Computed values

| Formula | Symmetry | System | Method | Remark | Result |
|---|---|---|---|---|---|
| tetragonal Sr3HfFe2O9 (strontium hafnium iron oxide) | P4/mmm | - | TM | - | total magnetic moment per atom 0.5 μB/atom |
| TlPaO3 | Pm-3m | - | HSEsol | - | calculated lowest direct bandgap 4.03 eV; calculated E_gap with SO coupling 3.78 eV; ρ 9.86 g/cm3; energy above the lowest-energy combination of other phases -20 meV/atom |
| tetragonal YFeCuSi2 (yttrium iron copper silicide) | I-4m2 | migration of the Si interstitial, path: the easiest | r²SCAN on a learned potential's paths | - | activation energy for migration 0.56 eV |
| orthorhombic LaSe2 (lanthanum selenide) | Immm | +1.5% isotropic strain within the (010) plane | DFT-PBEsol | - | lowest zone-centre optic mode frequency (negative when imaginary) -26.08 1/cm |
| Au alloyed with Sn (T = 500 K) | - | - | DFT-r2SCAN | - | grain boundary segregation free energy -0.454 eV; strongest segregation energy -0.454 eV; misfit volume ΔV 5.087 Å^3 |
| defect chalcopyrite In2CdTe4 | I-4 | - | r²SCAN+rVV10 | - | formation energy per atom -0.5 eV per atom |
| orthorhombic Ag2TiSe3 (silver titanium selenide) | Imm2 | - | TPSS | doubtful | me* 1.22 m_0 |
| orthorhombic MgNb2O4 (magnesium niobium oxide) | Pbcm | - | DFT-r2SCAN | - | formation energy per atom -2.8 eV per atom |
| EuMoO4Cl | P-1 | - | DFT-r2SCAN | - | 5d orbital population per Eu atom (occupied states) 1.1; centre of gravity of the occupied Eu 5d states with respect to the top of the valence band -2.86 eV; 4f orbital population per Eu atom (occupied states) 6.2; centre of gravity of the occupied Eu 4f states with respect to the top of the valence band -1.01 eV; 4d orbital population per Mo atom (occupied states) 3.4; centre of gravity of the occupied Mo 4d states with respect to the top of the valence band -4.26 eV |
| rhombohedral Cu3Au3Ta2Se8 (copper gold tantalum selenide) | R3m | - | derived from AMSET without the carriers' screening of phonons (r²SCAN's bands fitted to HSE06's, with spin-orbit coupling), and from the phonons' Boltzmann equation (r²SCAN) | - | p-type zT_max at 600 K with κ_lat extrapolated from 300 K 1.11 |
| rhombohedral HfS2 (hafnium sulfide) | R-3m | native S interstitial (S_i), optimal growth conditions for forming the defect | r²SCAN+rVV10 with HSE06 band edges | - | formation energy with the Fermi level at midgap 1.42 eV |
| tetragonal Ag6BO8S | I41/amd | - | DFT-r2SCAN | - | 450 nm reflectance 20 %; 550 nm reflectance 16 %; 633 nm reflectance 15 %; 650 nm reflectance 15 % |
| pyrite-type palladium diantimonide (100) on a tetragonal magnesium fluoride (100) substrate | - | - | r²SCAN+rVV10 | - | closest atomic contact across the interface 2.81 Å; interface dipole potential -0.62 eV |
| monoclinic KFeTaS3 (potassium iron tantalum sulfide) | P21/m | - | DFT-r2SCAN | - | calculated E_gap with SO coupling 0.00 eV |
| orthorhombic Y2Te2S | Ibam | - | DFT-HSE06 | - | ε_inf 7.98; index of refraction (n) 2.83; linear birefringence 0.119; sub-bandgap reflectance 0.228; αe 24.4 Å³ per formula unit |
| Zr2AlO5 | Cmcm | - | DFT-PBEsol | - | formation energy per atom -3.1 eV per atom |